Simulation summary

Task: estimate the r²SCAN+rVV10 result for NaNbOBr4 (space group C2).
Answer: calculated band gap 1.87 eV

Task: estimate the WC result for Zr4CN (space group Cmmm).
Answer: density of states within about 0.2 eV of the Fermi level 0.648 states/eV per atom

Q: What does DFT-HSE06 give for Mg7CuSi4 (space group Pm) (distant pair) (remark: doubtful: it includes the strain energy of another functional's geometry)?
A: The interaction energy of the pair (negative for attraction) is -0.042 eV.

Task: estimate the MACE-MPA-0 (machine-learned potential) result for KNaAu2Te2 (space group P-3m1).
Answer: bulk modulus 29 GPa

Q: What does r²SCAN+rVV10 give for Rb3Mn2S4 (space group C2/c)?
A: The mean Bader charge (Rb) is 0.80 e, the mean Bader charge (Mn) is 1.19 e and the mean Bader charge (S) is -1.20 e.

Task: estimate the Boltzmann equation in r²SCAN result for TiSn2O6 (space group P4_2/mnm).
Answer: share of the lattice thermal conductivity that is tunnelling between modes at 300 K by the Boltzmann equation in r2SCAN 2.84 %, ratio of the best direction's lattice thermal conductivity to the worst's at 300 K by the Boltzmann equation in r2SCAN 1.19, lattice thermal conductivity in its worst direction at 300 K by the Boltzmann equation in r2SCAN 17.65 W/(m K), mean width of the phonons, as a share of their frequency, at 300 K by the Boltzmann equation in r2SCAN 1.43 % and mean lattice thermal conductivity in r2SCAN at 300 K 18.8 W/(m K)

Q: What does SevenNet-l3i5 (machine-learned potential) give for Mg2WN3 (space group C2/c) (remark: without LO-TO splitting)?
A: The highest zone-center phonon is 683 cm⁻¹.

Task: estimate the r²SCAN+U shifted to the HSE06 gap result for Rb3Co2F9 (space group C2).
Answer: refractive index at 589 nm (along c) 1.56, refractive index at 589 nm (along b) 1.57 and refractive index at 589 nm (along a) 1.57

Task: estimate the DFT-r2SCAN result for EuCrH5 (space group Pnma).
Answer: electrons per atom (filled shells, Eu 5d) 1.5, band centre from the Fermi level (filled shells, Eu 5d) -4.70 eV, electrons per atom (filled shells, Eu 4f) 6.8, band centre from the Fermi level (filled shells, Eu 4f) -0.27 eV, electrons per atom (filled shells, Cr 3d) 4.9 and band centre from the Fermi level (filled shells, Cr 3d) -3.08 eV

Q: What does DFT-r2SCAN give for Na2SrMg(PO4)2 (space group C2/c)?
A: The rms displacement along one axis at 0 K (Na) is 0.067 Å, the rms displacement along one axis at 0 K (Sr) is 0.043 Å, the rms displacement along one axis at 0 K (Mg) is 0.049 Å, the rms displacement along one axis at 0 K (P) is 0.040 Å and the rms displacement along one axis at 0 K (O) is 0.061 Å.

Q: What does r²SCAN+U give for CaNiPt3O8 (space group R-3m) (evaluated at temperature T = 600 K)?
A: The cubic forces at classical thermal displacements percent of harmonic is 19, the four phonon percent of heat carrying phonons scattering is 9 and the tunnelling percent of conductivity is 4.

Q: What does r²SCAN+U give for La4MgFe2O12 (space group R-3)?
A: The bulk modulus is 141 GPa.

Task: estimate the DFT-r2SCAN result for β-AlF3.
Answer: rms displacement along one axis at 298 K (Al) 0.064 Å and rms displacement along one axis at 298 K (F) 0.090 Å

Task: estimate the DFT-HSE06 result for Na2Ta2Se3S (space group P3m1) ((0001) plane strained biaxially by -1%).
Answer: calculated band gap 0.94 eV

Task: estimate the DFT-HSE06 result for HfMoN2 (space group Pmma).
Answer: calculated band gap 0.00 eV

Q: What does MEAM (force field) give for AuCd-type MoPt (uniaxially strained by +1% along [001], zero transverse strain)?
A: The lowest optical phonon at the zone centre (negative if imaginary) is 74.82 cm⁻¹.

Q: What does r²SCAN+rVV10 give for CuIBr5 (space group P-1)?
A: The field gradient Vzz (I) is -151 ×10²¹ V/m², the field gradient's asymmetry (I) is 0.02, the quadrupole coupling size (I) is 2519 MHz and the highest NQR line (I) is 756 MHz.

Task: estimate the DFT-HSE06 result for CrGa3 (space group I4/mmm) (on the lattice of CrAl3).
Answer: magnetic moment 0.83 μB per atom

Task: estimate the PBE0 result for α-CoI2 (space group P-3m1).
Answer: volume 35.3 Å³ per atom

Q: What does DFT-r2SCAN give for ordered Mg0.5Zn2.5Rh2 (space group C2/m)?
A: The plasma frequency is 4.57 eV, the rms Fermi velocity is 7.75 ×10⁵ m/s, the resistivity times mean free path is 18.8 ×10⁻¹⁶ Ω m², the lowest plasma frequency is 4.04 eV, the highest plasma frequency is 5.04 eV and the resistivity times mean free path along best axis is 16.5 ×10⁻¹⁶ Ω m².

Q: What does AM05 give for the Au_{Fe} defect in L21 FeCo2Ga (sublattice concentration 1/8)?
A: The density of states within about 0.4 eV of the Fermi level is 0.617 states/eV per atom, the spin polarisation near the Fermi level is -27.56 % and the largest spin moment on one atom is 2.735 μB.

Task: estimate the DFT-HSE06 result for Li2InI3 (space group P-4m2) (4 GPa).
Answer: volume 29.2 Å³ per atom

Q: What does r²SCAN+rVV10 with HSE06 band edges give for F-43m GaP(110) on P-4m2 Ga2AsP(100) [zincblende (110)], fit 3 (remark: this method missed its lab check)?
A: The valence offset (film less substrate) is -0.35 eV and the conduction offset (film less substrate) is 0.11 eV.

Task: estimate the r²SCAN+rVV10 result for Rb2NaAmI6 (space group R-3m).
Answer: magnetisation 0.15 T

Q: What does MACE-MPA-0 (machine-learned potential) give for ZrPdPb (space group F-43m) (on the lattice of TiPdPb)?
A: The shear modulus (Hill average) is 40.13 GPa, the Young's modulus (Hill average) is 110.6 GPa, the elastic constant C11 is 192.4 GPa, the elastic constant C12 is 131.3 GPa, the elastic constant C44 is 48.18 GPa and the Poisson's ratio (Hill average) is 0.378.

Q: What does DFT-r2SCAN give for SrPt4In6 (space group I-42m) (remark: metallic, and in good metals electrons carry most of the heat)?
A: The bulk over shear modulus is 2.14, the longitudinal sound speed is 3.98 km/s, the transverse sound speed is 2.13 km/s, the mean sound speed is 2.38 km/s, the Debye temperature is 251 K and the minimum lattice thermal conductivity is 0.57 W/(m K).

Q: What does DFT-r2SCAN give for LaRhSn (space group P-62m)?
A: The magnetic moment is 0.00 μB per atom.

Task: estimate the DFT-r2SCAN result for AgPdIrO4 (space group Imma).
Answer: mean Bader basin volume (Ag) 18.7 Å³, mean Bader basin volume (Pd) 16.3 Å³, mean Bader basin volume (Ir) 12.0 Å³ and mean Bader basin volume (O) 11.0 Å³

Q: What does r²SCAN+rVV10 give for a film of molybdenum ditelluride (0001) (P6_3/mmc) on Ba3P2O8 (0001) (R-3m)?
A: The work of separation is 0.271 J/m², the shortest distance across is 3.52 Å and the interface dipole is 0.375 eV.

Q: What does DFT-r2SCAN give for NaRhS2 (space group R-3m)?
A: The bulk modulus is 74 GPa.

Task: estimate the HSEsol result for Ba2PbSiSe6 (space group C2).
Answer: calculated band gap 1.11 eV

Q: What does r²SCAN+SOC give for valence-band holes in HfRuIrAl (space group F-43m) (remark: The undoped crystal's own electrons and holes change the coefficient by 10 μV/K or more up to 10¹⁹ per cm³ at 300 K, up to 10¹⁹ at 600 K and up to 10²⁰ at 900 K, and the second set's often at heavier doping and lower temperature too. Those values, of which some even have their sign reversed, hang on the gap, and on giving electrons and holes the same relaxation time. HSE06 gives these bands a gap of 0.49 eV)?
A: The highest power factor over relaxation time (with a coefficient of at least 100 microvolt per K, 300 K) is 2.9 ×10¹⁰ W/(m K² s) and the highest power factor over relaxation time (with a coefficient of at least 100 microvolt per K, 900 K) is 27 ×10¹⁰ W/(m K² s).